Calculated properties

1. β-trisilicon tetranitride (P6₃/m), O substitutional on N neighboring a Ge substitutional on Si: r2SCAN (remark: the host may rearrange around Ge_Si–O_N(-3); some electrons of Ge_Si–O_N(-3) may be the host's own; the host may rearrange around O_N(-1)) binding energy (positive if they attract) (Ge_Si(-2) + O_N(-1) → Ge_Si–O_N(-3)) 0.18 eV
2. Ga₂SiN₃ (Cm): r2SCAN net magnetic moment 0.0 μB/atom
3. LaBS3 (Pna21), holes: r²SCAN + SOC highest power factor over relaxation time (300 K) 15 ×10¹⁰ W/(m K² s), highest power factor over relaxation time (600 K) 22 ×10¹⁰ W/(m K² s), highest power factor over relaxation time (900 K) 24 ×10¹⁰ W/(m K² s)
4. LaRh₂PdGa₄ (R3̄m): r2SCAN absorption of a small sphere in water (400 to 700 nm) 20 μm²/μm³, absorption of a small sphere in water (700 to 1350 nm) 6.0 μm²/μm³
5. PdHF₆ (C2/m): r2SCAN (remark: doubtful: the average over energy may be far from the value at the Fermi level itself, and can even change the other way) density of states within about 0.2 eV of the Fermi level 0.673 states/eV per atom
6. CuVF₆ (I4/mmm): r2SCAN (remark: has imaginary modes; without LO-TO splitting) highest zone-center phonon frequency 659 cm-1
7. Ti₂CrMnIr₂Al₂ (P4̄m2): r2SCAN mean Bader charge (Ti) 1.43 e, mean Bader charge (Cr) 0.30 e, mean Bader charge (Mn) -0.47 e, mean Bader charge (Ir) -3.19 e, mean Bader charge (Al) 1.85 e
8. ScNpO₄ (Cmmm): r²SCAN shifted to the HSE06 gap onset of direct absorption at 1 per μm 3.27 eV, theoretical onset above band gap 0.08 eV, onset of direct absorption at 10 per μm 3.32 eV, direct absorption at 589 nm 0.00 per μm, efficiency of an ideal solar cell 0.5 μm thick by direct absorption 2.4 %
9. K₄Mn₃SnCl₁₂ (Im3̄m): r²SCAN+U+rVV10 energy above hull 63 meV/atom, density 2.67 g/cm³, formation energy with spin-orbit coupling -1.776 eV/atom
10. NdAg2In (Fm-3m): r2SCAN phonon-limited resistivity at 300 K 28 μΩ cm
11. a-Zn₀.₅₁Si₀.₃W₀.₁₉O₁.₆₈: r²SCAN+rVV10 (remark: a learned potential made the glass) harmonic heat capacity (100 K) 0.209 J/(g K), harmonic heat capacity (150 K) 0.296 J/(g K), harmonic heat capacity (200 K) 0.363 J/(g K), harmonic heat capacity (250 K) 0.415 J/(g K), harmonic heat capacity (300 K) 0.456 J/(g K), harmonic heat capacity (400 K) 0.514 J/(g K)
12. CaAg6O8 (Fm-3m): r2SCAN mean Bader charge (Ag) 1.00 e, mean Bader charge (Ca) 1.62 e, mean Bader charge (O) -0.95 e
13. MnCr₂VO₈ (Cmmm): r²SCAN+U electrons per atom (filled shells, Mn 3d) 4.8, band centre from the Fermi level (filled shells, Mn 3d) -4.88 eV, electrons per atom (filled shells, Cr 3d) 4.0, band centre from the Fermi level (filled shells, Cr 3d) -3.07 eV, electrons per atom (filled shells, V 3d) 2.8, band centre from the Fermi level (filled shells, V 3d) -4.79 eV
14. UCr₄C₄ (I4/m): PBEsol elastic constant C33 381.5 GPa, elastic constant C44 150.2 GPa, Poisson's ratio (Hill average) 0.272, longitudinal speed of sound in a polycrystal 6.913 km/s, transverse speed of sound in a polycrystal 3.868 km/s, elastic Debye temperature 591.0 K
15. Sc₂RuSn (F4̄3m): r2SCAN density 7.04 g/cm³, energy above competing phases 136 meV/atom, cohesive energy 4.95 eV/atom
16. KHI (R3m): r²SCAN shifted to the HSE06 gap + SOC refractive index at 589 nm (across c) 1.77, refractive index at 589 nm (along c) 1.78